Simulation summary

orthorhombic CaFe<sub>3</sub>Si<sub>2</sub>O<sub>8</sub>(OH) (Pnma) was studied in r2SCAN+U, where its electron effective mass m<sub>e</sub>* along the b direction equals 4.0 m_0 and its electron effective mass along a equals 44 m_0.
rhombohedral Rh<sub>2</sub>S<sub>3</sub> (R-3) was studied in r²SCAN, where its electron effective mass in the ab plane equals 0.90 m_0 and its effective electron mass in the c direction equals 0.43 m_0.